Simulation summary

triclinic Sr(PF6)F in P-1, triclinic
functional: HSE06
calculated minimum direct band gap: 9.16 eV
bandgap calculated with spin–orbit coupling (SOC): 9.16 eV

monoclinic ordered Sr0.2Ca0.8O in C2/m, monoclinic, Li(Ca), site 4i at 0.4 0 0.6
functional: r2SCAN with HSE06 band edges
PL band width W(300 K) for electron capture by the 0 state: 0.61 eV

Y3Pd2Ga7 in Cmmm
functional: r2SCAN
spectral reflectance R(λ) at 450 nm: 52 %
spectral reflectance R(λ) at 550 nm: 62 %
spectral reflectance R(λ) at 633 nm: 63 %
spectral reflectance R(λ) at 650 nm: 64 %

monoclinic ZrTeO5 in C2/c, monoclinic, free carriers (electrons)
functional: HSE06 + spin-orbit coupling
highest power factor normalised by the relaxation time at 900 K with a Seebeck coefficient of magnitude no less than 100 microvolts per K: 19 ×10¹⁰ W/(m K² s)